TiFe4Bi4SrO15 [Cm] was studied in r²SCAN+U, where its electron effective mass me* along the a direction equals 2.3 m_e, its out-of-plane (⊥ ab) electron effective mass m* equals 4.5 m_e and its electron effective mass along b equals 15 m_e.

Zn3Ag6F14 [P3] was studied in DFT (r2SCAN), where its effective mass of conduction electrons within the a–b plane equals 9.4 m_e.

Sr6Br7Cl5 [Amm2] was studied in r²SCAN+rVV10, where its electron effective mass me* along the a direction equals 0.39 m_e, its electron effective mass along b equals 0.41 m_e and its effective electron mass in the c direction equals 0.46 m_e.

SnRbIO6 [P6322] was studied in DFT (r2SCAN), where its effective mass of conduction electrons within the a–b plane equals 0.51 m_e and its effective electron mass in the c direction equals 0.99 m_e.